Computed values

CoPd2Ni (space group Cmmm)
functional: PBEsol
unit-cell volume (Z = 4): 202.2 Å³

CrV₂WN₄ (space group Cmmm)
functional: r2SCAN
unit-cell volume: 150.5 Å³
number of atoms in the cell: 16

Zr₂BTe (space group P6₃/mmc)
functional: PBEsol
unit-cell volume: 149.6 Å³
number of formula units Z: 2

CdZn2SeTe2 (space group I-4m2)
functional: r2SCAN+D4
unit-cell volume (12 atoms): 338.5 Å³

Cd₃PCl₃ (space group Pm)
functional: r2SCAN
unit-cell volume: 210.9 Å³
number of formula units Z: 1

MgCdTe2 (space group P3m1)
functional: RPBE
unit-cell volume: 145.9 Å³
number of formula units Z: 1

AlHf (space group P6̄m2)
functional: vdW-DF-cx
unit-cell volume: 38.54 Å³
number of atoms in the cell: 2

MnFe3Ge2O8 (space group R3m)
functional: r2SCAN
unit-cell volume (hexagonal axes, Z = 3): 445.6 Å³

C₂H₆Hg (space group P2₁/c)
functional: r2SCAN+rVV10
unit-cell volume (18 atoms): 187.1 Å³

Hf₂SC MAX phase
functional: PBEsol
unit-cell volume (Z = 2): 115.5 Å³

CuBaN (space group P4₂/mmc)
functional: r2SCAN
unit-cell volume (Z = 2): 116.9 Å³
volume per atom: 19.49 Å³

RhFeCrGe (space group F4̄3m)
functional: mBEEF
unit-cell volume (Z = 4): 200.7 Å³

Zr₅HfC (space group Cm)
functional: r2SCAN
unit-cell volume: 295.1 Å³
number of atoms in the cell: 14
volume per atom: 21.08 Å³

Al2GaB6 (space group R-3m)
functional: LDA
unit-cell volume (hexagonal axes, Z = 3): 231.5 Å³
volume per atom: 8.573 Å³

GaNi₄Ge (space group Pmn2₁)
functional: r2SCAN
unit-cell volume (Z = 2): 137.2 Å³
volume per atom: 11.43 Å³

NaAuTe (space group P63/mmc)
functional: r2SCAN+rVV10
unit-cell volume (Z = 2): 154.4 Å³